| Formula | Space group | Method | Volume [Å3/atom] |
|---|---|---|---|
| SrHfSi2O7 | Cmcm | DFT-PBEsol | 12.9 |
| intermetallic MgHfIrGa | F4̄3m | hybrid DFT (HSE06) | 16.1 |